DFT results

We ran r2SCAN on Ba5ZrN4F2 (space group Amm2, no. 38) and found that its mean Bader basin volume (Ba) is 27.2 Å³, its mean Bader basin volume (Zr) is 13.8 Å³, its mean Bader basin volume (N) is 20.9 Å³ and its mean Bader basin volume (F) is 16.2 Å³.

We ran r2SCAN+rVV10 on HoAl3Cl12 (space group P3112) and found that its mean Bader basin volume (Ho) is 14.5 Å³, its mean Bader basin volume (Al) is 4.6 Å³ and its mean Bader basin volume (Cl) is 33.5 Å³.

We ran r2SCAN+rVV10 on CsAgPb2Br6 (space group R3, no. 146) and found that its mean Bader basin volume (Cs) is 40.8 Å³, its mean Bader basin volume (Ag) is 21.7 Å³, its mean Bader basin volume (Pb) is 25.7 Å³ and its mean Bader basin volume (Br) is 39.9 Å³.

When BaTe2 (space group I4/mcm, no. 140) is calculated with r2SCAN+rVV10, the mean Bader basin volume (Ba) is 28.5 Å³ and the mean Bader basin volume (Te) is 43.6 Å³.

When Sc12RhIn3 (space group P4/mmm) is calculated with r2SCAN, the mean Bader basin volume (Sc) is 16.4 Å³, the mean Bader basin volume (Rh) is 35.6 Å³ and the mean Bader basin volume (In) is 40.6 Å³.

We ran r2SCAN on YPtAl (space group Pnma) and found that its mean Bader basin volume (Y) is 15.1 Å³, its mean Bader basin volume (Pt) is 34.2 Å³ and its mean Bader basin volume (Al) is 9.5 Å³.

When YPdZn (space group P-62m, no. 189) is calculated with r2SCAN, the mean Bader basin volume (Y) is 15.6 Å³, the mean Bader basin volume (Pd) is 24.9 Å³ and the mean Bader basin volume (Zn) is 18.1 Å³.

When SrMg30NiO32 (space group P4/mmm, no. 123) is calculated with r2SCAN+U, the mean Bader basin volume (Sr) is 13.1 Å³, the mean Bader basin volume (Mg) is 4.5 Å³, the mean Bader basin volume (Ni) is 8.8 Å³ and the mean Bader basin volume (O) is 14.2 Å³.

When TiNi (space group I4/mmm, no. 139) is calculated with r2SCAN, the mean Bader basin volume (Ti) is 10.3 Å³ and the mean Bader basin volume (Ni) is 16.5 Å³.

When NaCaRhH6 (space group F-43m, no. 216) is calculated with r2SCAN, the mean Bader basin volume (Na) is 8.7 Å³, the mean Bader basin volume (Ca) is 13.4 Å³, the mean Bader basin volume (Rh) is 17.3 Å³ and the mean Bader basin volume (H) is 8.7 Å³.

We ran r2SCAN on Ni4Ga3Si (space group R3, no. 146) and found that its mean Bader basin volume (Ni) is 11.9 Å³, its mean Bader basin volume (Ga) is 11.8 Å³ and its mean Bader basin volume (Si) is 12.2 Å³.

When PdTi2S4 (space group Fd-3m, no. 227) is calculated with r2SCAN, the mean Bader basin volume (Pd) is 19.7 Å³, the mean Bader basin volume (Ti) is 9.2 Å³ and the mean Bader basin volume (S) is 22.8 Å³.

We ran r2SCAN+U on Tl2FeSnF6 (space group Pmmn, no. 59) and found that its mean Bader basin volume (Tl) is 30.5 Å³, its mean Bader basin volume (Fe) is 9.5 Å³, its mean Bader basin volume (Sn) is 22.5 Å³ and its mean Bader basin volume (F) is 14.6 Å³.

We ran r2SCAN+U on AgCoO3 (space group P-1, no. 2) and found that its mean Bader basin volume (Ag) is 13.3 Å³, its mean Bader basin volume (Co) is 7.2 Å³ and its mean Bader basin volume (O) is 10.8 Å³.

When CsAl(SO4)2 (space group P-3m1, no. 164) is calculated with r2SCAN, the mean Bader basin volume (Cs) is 35.6 Å³, the mean Bader basin volume (Al) is 3.1 Å³, the mean Bader basin volume (S) is 3.4 Å³ and the mean Bader basin volume (O) is 15.8 Å³.

We ran r2SCAN+rVV10 on Tl2SeBr2Cl4 (space group I4/mmm) and found that its mean Bader basin volume (Tl) is 30.2 Å³, its mean Bader basin volume (Se) is 13.9 Å³, its mean Bader basin volume (Br) is 31.2 Å³ and its mean Bader basin volume (Cl) is 27.5 Å³.

When Sr2Pd5Au5 (space group Pmmm) is calculated with r2SCAN, the mean Bader basin volume (Sr) is 18.4 Å³, the mean Bader basin volume (Pd) is 19.5 Å³ and the mean Bader basin volume (Au) is 21.0 Å³.

We ran r2SCAN on Pt3Ag2 (space group R-3m) and found that its mean Bader basin volume (Pt) is 16.7 Å³ and its mean Bader basin volume (Ag) is 14.6 Å³.

We ran r2SCAN on AlB2-type ThSi2 and found that its mean Bader basin volume (Th) is 22.5 Å³ and its mean Bader basin volume (Si) is 19.4 Å³.

When Ba2HgSb2 (space group Cmc2_1, no. 36) is calculated with r2SCAN+rVV10, the mean Bader basin volume (Ba) is 30.5 Å³, the mean Bader basin volume (Hg) is 30.6 Å³ and the mean Bader basin volume (Sb) is 47.7 Å³.

When Ta2C (space group P-31m, no. 162) is calculated with r2SCAN, the mean Bader basin volume (Ta) is 15.0 Å³ and the mean Bader basin volume (C) is 11.3 Å³.

We ran r2SCAN on Ti6Fe5Ir (space group Cmmm) and found that its mean Bader basin volume (Ti) is 9.7 Å³, its mean Bader basin volume (Fe) is 16.1 Å³ and its mean Bader basin volume (Ir) is 22.8 Å³.

We ran r2SCAN on Mg2Pt5In (space group Pbam, no. 55) and found that its mean Bader basin volume (Mg) is 5.1 Å³, its mean Bader basin volume (Pt) is 20.3 Å³ and its mean Bader basin volume (In) is 14.8 Å³.

When BiInV2O8 (space group P-3m1, no. 164) is calculated with r2SCAN, the mean Bader basin volume (Bi) is 17.7 Å³, the mean Bader basin volume (In) is 12.1 Å³, the mean Bader basin volume (V) is 7.7 Å³ and the mean Bader basin volume (O) is 16.4 Å³.

We ran r2SCAN on MnCoRhSb (space group F-43m) and found that its mean Bader basin volume (Mn) is 10.9 Å³, its mean Bader basin volume (Co) is 12.5 Å³, its mean Bader basin volume (Rh) is 17.4 Å³ and its mean Bader basin volume (Sb) is 17.9 Å³.

When K3Ce2TiS6 (space group C2/m) is calculated with r2SCAN+rVV10, the mean Bader basin volume (K) is 21.0 Å³, the mean Bader basin volume (Ce) is 20.3 Å³, the mean Bader basin volume (Ti) is 10.8 Å³ and the mean Bader basin volume (S) is 32.4 Å³.

We ran r2SCAN on Ti2Pt2Cu2ZnAl (space group P-4m2, no. 115) and found that its mean Bader basin volume (Ti) is 9.5 Å³, its mean Bader basin volume (Pt) is 24.2 Å³, its mean Bader basin volume (Cu) is 13.8 Å³, its mean Bader basin volume (Zn) is 12.1 Å³ and its mean Bader basin volume (Al) is 6.5 Å³.

We ran r2SCAN+rVV10 on BaTeS3 (space group Pna2_1, no. 33) and found that its mean Bader basin volume (Ba) is 27.4 Å³, its mean Bader basin volume (Te) is 21.5 Å³ and its mean Bader basin volume (S) is 31.2 Å³.

When Ba2CuOsO6 (space group I4/mmm) is calculated with r2SCAN+U, the mean Bader basin volume (Ba) is 21.1 Å³, the mean Bader basin volume (Cu) is 9.1 Å³, the mean Bader basin volume (Os) is 9.8 Å³ and the mean Bader basin volume (O) is 12.0 Å³.

We ran r2SCAN on Ba2In7Ga (space group P-4m2, no. 115) and found that its mean Bader basin volume (Ba) is 30.0 Å³, its mean Bader basin volume (In) is 29.8 Å³ and its mean Bader basin volume (Ga) is 26.0 Å³.

When C14H10Br2HgN4S2 (space group C2/c) is calculated with r2SCAN+rVV10, the mean Bader basin volume (Hg) is 23.9 Å³, the mean Bader basin volume (C) is 10.6 Å³, the mean Bader basin volume (N) is 14.5 Å³, the mean Bader basin volume (H) is 6.3 Å³, the mean Bader basin volume (S) is 25.2 Å³ and the mean Bader basin volume (Br) is 41.2 Å³.

When Ca2Ir2Pt (space group Immm) is calculated with r2SCAN, the mean Bader basin volume (Ca) is 13.4 Å³, the mean Bader basin volume (Ir) is 25.2 Å³ and the mean Bader basin volume (Pt) is 26.3 Å³.